Calculated properties

GaC₃H₇S₂ (space group P-1, triclinic) by r²SCAN+rVV10 => E_f -0.2 eV per atom
C₁₄H₁₀Br₂Cu₂N₄ (space group C2/c, monoclinic), O-on-N substitution, Wyckoff position 8f (0.07, 0.27, 0.09), chemical potentials set by the host's decomposition products by r²SCAN+rVV10 with HSE06 band edges (remark: further charges may be stable) => E_form at the VBM (q = 0) 2.07 eV
Ir₅Co (space group Cmmm, orthorhombic) by r2SCAN => net magnetization 0.0 μB per atom
AgP15 (space group P-1) by r²SCAN with spin–orbit coupling (remark: The undoped crystal's own electrons and holes change the coefficient by 10 μV/K or more up to 10¹⁸ per cm³ at 900 K, and the second set's often at heavier doping and lower temperature too. Those values hang on the gap, and on giving electrons and holes the same relaxation time. r2SCAN usually makes a gap too narrow. HSE06 gives these bands a gap of 1.64 eV) => thermopower of the undoped material at 600 K assuming DOS-proportional scattering -257 uV/K, thermopower of the undoped material at 900 K assuming DOS-proportional scattering -23 uV/K
RbCsSe (space group P4/nmm, tetragonal) by sX-LDA => m_e* 0.27 m0
Rh₂SrF₁₁ (space group I4/mcm, tetragonal) by r2SCAN => mass per unit volume 3.92 g/cm3
Re2RuC (space group P-6m2) by r2SCAN => average volume per atom 12 A^3/atom
ZnSr₂TeO₆ (space group C2/m, monoclinic) by r2SCAN => energy above the ground-state hull 6 meV/atom, cohesive energy 4.67 eV per atom, mass per unit volume 6.13 g/cm3, ΔH_f (incl. SOC) -2.224 eV per atom
IrBaSi (space group P4/nmm, tetragonal) by r²SCAN+rVV10 => energy barrier for interlayer sliding 4.25 meV Å⁻², interlayer sliding barrier (at the harder gap if there are two) 4.25 meV Å⁻²
ordered In₀.₂₅Al₀.₇₅P (space group P-43m, cubic) by HSE06 => computed direct band gap 2.41 eV, computed band gap with SOC 2.38 eV
C15 LuRh2 (space group Fd-3m) by r2SCAN => resistivity ρ at 300 K 26 uOhm cm
SrBa₂TeO₆ (space group R-3, rhombohedral), F-on-O substitution by r²SCAN with HSE06 band edges => zero-phonon line energy E_ZPL for capture of a hole by the defect with charge -1 3.52 eV, E_rel (h⁺ capture at q = -1) 1.49 eV, mean phonon energy of the q → q + 1 hole-capture transition with q = -1 53 meV, HR factor S, lower limit (h⁺ capture, charge state -1) 28.4, emission peak energy for radiative hole capture in charge state -1 2.02 eV
CdCN₃H₆I₃ (space group Cc, monoclinic) by r2SCAN (remark: signs depend on the cell's orientation) => second-harmonic generation coefficient d33 -3.78 pm/V, second-harmonic generation coefficient d32 1.88 pm/V, second-harmonic generation coefficient d31 1.78 pm/V, second-harmonic generation coefficient d11 1.76 pm/V, second-harmonic generation coefficient d13 -1.48 pm/V, second-harmonic generation coefficient d12 1.17 pm/V
BiNiO3 (space group R3) by r²SCAN+U and HSE06 => elastic tensor component C15 -5.4 GPa
V₂CaO₆ (space group I4/mmm, tetragonal) by r²SCAN+rVV10 => net magnetization 0.0 μB per atom
Ca28Al11 (space group Imm2) by r2SCAN => computed E_gap 0.0 eV